Simulation summary

Rh3Pt (space group P63/mmc), (0001) surface, 4.4 Å film by HSE (remark: doubtful: it includes the strain energy of another functional's geometry) -> E_surf 1.77 J m⁻²
C4H6O5N6 (space group P21) by HSE -> calculated direct band gap 3.35 eV
stannite-type ZnCu2SiTe4, substitutional F impurity at the Te site (F_Te), in the growth that favours it most by r2SCAN+rVV10 with HSE06 band edges -> ΔHf (EF = E_VBM + Eg/2) 2.22 eV
ScBa3Te5 (space group #193) by r2SCAN+rVV10 -> average volume per atom 34.2 Å³ per atom
AgMnIO6 (space group P312) by r²SCAN -> electric field gradient (EFG) Vzz at silver nuclei -3.21 ×10²¹ V/m², asymmetry parameter of the electric field gradient at Ag 0.02, electric field gradient (EFG) Vzz at manganese nuclei 1.35 ×10²¹ V/m², asymmetry parameter of the electric field gradient at Mn 0.04, magnitude of the Mn quadrupole coupling constant 10.8 MHz, Mn NQR frequency ν_NQR (highest line) 3.23 MHz
Co5As (space group Cmmm) by r²SCAN -> net spin moment 1.37 μ_B/atom
FePd2Se2 (space group Ibam) by r²SCAN -> compression modulus 94 GPa
PtCa2P (space group #38) by HSE -> lowest Γ-point phonon frequency excluding acoustic modes (imaginary reported as negative) 70.64 cm-1